Computed values

When HfZrGe2O8 (I-4m2) is calculated with DFT-r2SCAN, the Froehlich coupling parameter of the electron polaron is 1.82, the e⁻ polaron binding energy is 135 meV, the electron polaron mass is 0.78 mₑ, the hole polaron coupling constant (Froehlich alpha) is 4.32, the E_bind of the hole polaron is 332 meV and the effective LO phonon energy ħω_LO is 72 meV.
We ran r2SCAN+rVV10 and r2SCAN on AgMgGaSe3 (silver magnesium gallium selenide) (Cm) and found that its Froehlich coupling parameter of the electron polaron is 0.373, its e⁻ polaron binding energy is 12 meV, its electron polaron mass is 0.16 mₑ, its hole polaron coupling constant (Froehlich alpha) is 1.07, its E_bind of the hole polaron is 35 meV and its m_pol (holes) is 1.2 mₑ.
We ran r2SCAN+rVV10 and r2SCAN on Ca3Sb2 (calcium antimonide) (Pnma) and found that its Froehlich coupling parameter of the electron polaron is 1.68, its e⁻ polaron binding energy is 39 meV, its hole polaron coupling constant (Froehlich alpha) is 1.77, its E_bind of the hole polaron is 43 meV and its effective LO phonon energy ħω_LO is 23 meV.
When SrLaPSe (R3m) is calculated with r2SCAN+rVV10 and r2SCAN, the Froehlich coupling parameter of the electron polaron is 1.11, the e⁻ polaron binding energy is 35 meV, the electron polaron mass is 0.49 mₑ, the hole polaron coupling constant (Froehlich alpha) is 1.50, the E_bind of the hole polaron is 47 meV and the m_pol (holes) is 1.1 mₑ.
We ran DFT-r2SCAN on Sr5Au2O8 (I4/mmm) and found that its Froehlich coupling parameter of the electron polaron is 2.36, its e⁻ polaron binding energy is 106 meV, its electron polaron mass is 0.99 mₑ, its hole polaron coupling constant (Froehlich alpha) is 3.77, its E_bind of the hole polaron is 174 meV and its m_pol (holes) is 4.0 mₑ.
We ran r2SCAN+rVV10 and r2SCAN on MoSeS (P-3m1) and found that its Froehlich coupling parameter of the electron polaron is 0.022, its e⁻ polaron binding energy is 0.77 meV, its electron polaron mass is 0.64 mₑ, its hole polaron coupling constant (Froehlich alpha) is 0.027, its E_bind of the hole polaron is 0.95 meV and its m_pol (holes) is 0.92 mₑ.
When SrAg2GeSeS3 (P1) is calculated with DFT-r2SCAN, the Froehlich coupling parameter of the electron polaron is 1.16, the e⁻ polaron binding energy is 24 meV, the electron polaron mass is 0.31 mₑ, the hole polaron coupling constant (Froehlich alpha) is 1.50, the E_bind of the hole polaron is 32 meV and the m_pol (holes) is 0.56 mₑ.
We ran DFT-r2SCAN on BeSnAsP (Cc) and found that its Froehlich coupling parameter of the electron polaron is 0.182, its e⁻ polaron binding energy is 6.5 meV, its electron polaron mass is 0.34 mₑ, its hole polaron coupling constant (Froehlich alpha) is 0.170 and its E_bind of the hole polaron is 6.1 meV.
We ran DFT-r2SCAN on BaSnO2 (barium tin oxide) (P21/c) and found that its Froehlich coupling parameter of the electron polaron is 2.29, its e⁻ polaron binding energy is 93 meV, its electron polaron mass is 1.1 mₑ, its hole polaron coupling constant (Froehlich alpha) is 2.71, its E_bind of the hole polaron is 110 meV and its m_pol (holes) is 1.8 mₑ.
We ran DFT-r2SCAN on Rb2ScSi4O10F (I4/m) and found that its Froehlich coupling parameter of the electron polaron is 2.69, its e⁻ polaron binding energy is 177 meV, its electron polaron mass is 0.89 mₑ, its hole polaron coupling constant (Froehlich alpha) is 7.85 and its effective LO phonon energy ħω_LO is 63 meV.
We ran DFT-r2SCAN on La3WO6(BO3) (P63) and found that its Froehlich coupling parameter of the electron polaron is 6.25 and its effective LO phonon energy ħω_LO is 59 meV.
When nordenskiöldine (CaSn(BO3)2) is calculated with DFT-r2SCAN, the Froehlich coupling parameter of the electron polaron is 2.66, the e⁻ polaron binding energy is 181 meV, the electron polaron mass is 1.2 mₑ, the hole polaron coupling constant (Froehlich alpha) is 6.19 and the effective LO phonon energy ħω_LO is 66 meV.
When Ba2LaNbO6 (C2/m) is calculated with DFT-r2SCAN, the Froehlich coupling parameter of the electron polaron is 2.98, the e⁻ polaron binding energy is 203 meV, the electron polaron mass is 1.9 mₑ and the effective LO phonon energy ħω_LO is 65 meV.
We ran r2SCAN+rVV10 and r2SCAN on C4H8Cl2GeO2 (C2/c) and found that its Froehlich coupling parameter of the electron polaron is 4.46, its e⁻ polaron binding energy is 125 meV, its hole polaron coupling constant (Froehlich alpha) is 5.54 and its effective LO phonon energy ħω_LO is 26 meV.
When SnV2O7 (tin vanadium oxide) (Pa-3) is calculated with DFT-r2SCAN, the Froehlich coupling parameter of the electron polaron is 3.73, the e⁻ polaron binding energy is 258 meV, the hole polaron coupling constant (Froehlich alpha) is 5.39, the E_bind of the hole polaron is 383 meV and the effective LO phonon energy ħω_LO is 65 meV.
We ran r2SCAN+rVV10 and r2SCAN on CaMg5Sb4 (calcium magnesium antimonide) (P-3m1) and found that its Froehlich coupling parameter of the electron polaron is 0.731, its e⁻ polaron binding energy is 19 meV, its electron polaron mass is 0.37 mₑ, its hole polaron coupling constant (Froehlich alpha) is 0.692, its E_bind of the hole polaron is 18 meV and its m_pol (holes) is 0.29 mₑ.
We ran DFT-r2SCAN on Cu3NbTe2S2 (Cmm2) and found that its Froehlich coupling parameter of the electron polaron is 0.113, its e⁻ polaron binding energy is 3.9 meV, its electron polaron mass is 1.0 mₑ, its hole polaron coupling constant (Froehlich alpha) is 0.079, its E_bind of the hole polaron is 2.7 meV and its m_pol (holes) is 0.50 mₑ.
When Ge2B2O5 (P1) is calculated with DFT-r2SCAN, the Froehlich coupling parameter of the electron polaron is 3.48, the e⁻ polaron binding energy is 221 meV, the electron polaron mass is 3.3 mₑ and the effective LO phonon energy ħω_LO is 61 meV.
When γ-Li2BeSiO4 is calculated with DFT-r2SCAN, the Froehlich coupling parameter of the electron polaron is 2.01, the e⁻ polaron binding energy is 206 meV, the electron polaron mass is 0.85 mₑ, the hole polaron coupling constant (Froehlich alpha) is 4.25, the E_bind of the hole polaron is 454 meV and the m_pol (holes) is 7.7 mₑ.
When CaSnO3 (calcium tin oxide) (Pnma) is calculated with DFT-r2SCAN, the Froehlich coupling parameter of the electron polaron is 1.85, the e⁻ polaron binding energy is 120 meV, the electron polaron mass is 0.59 mₑ, the hole polaron coupling constant (Froehlich alpha) is 5.57 and the effective LO phonon energy ħω_LO is 63 meV.
When CaZrGe2O7 (C2) is calculated with DFT-r2SCAN, the Froehlich coupling parameter of the electron polaron is 2.64, the e⁻ polaron binding energy is 155 meV, the electron polaron mass is 0.89 mₑ, the hole polaron coupling constant (Froehlich alpha) is 6.58 and the effective LO phonon energy ħω_LO is 56 meV.
When Sr3Al2N4 (Pnna) is calculated with DFT-r2SCAN, the Froehlich coupling parameter of the electron polaron is 1.71, the e⁻ polaron binding energy is 76 meV, the electron polaron mass is 0.51 mₑ and the effective LO phonon energy ħω_LO is 44 meV.